DFT results

r2SCAN+rVV10 predicts that triclinic AgRuH₂Cl₈ (space group P1̄) has a total moment μ_tot of 0.00 μB per formula unit.

r2SCAN+rVV10 predicts that tetragonal Sr₂SbI (space group I4₁/amd) has a total moment μ_tot of 0.00 μB per formula unit.

r²SCAN gives EuGa (space group C2/m) a total moment μ_tot of 0.00 μB per formula unit.

r²SCAN predicts that NaCaLa3Pt5As5 (space group Cc) has a total moment μ_tot of 0.00 μB per formula unit.

r²SCAN predicts that tetragonal Hg₄BeS₅ (space group I4̄) has a total moment μ_tot of 0.00 μB per formula unit.

LDA (VWN) gives cubic CsMnO₂ (space group Fd3̄m) (remark: another spin order may be lower) a total moment μ_tot of 3.98 μB per formula unit.

r2SCAN+rVV10 predicts that monoclinic TlGeF₇ (space group P2/m) has a total moment μ_tot of 0.00 μB per formula unit.

LDA predicts that tetragonal CoNi₂Cd (space group P4/mmm) (remark: another spin order may be lower) has a total moment μ_tot of 2.55 μB per formula unit.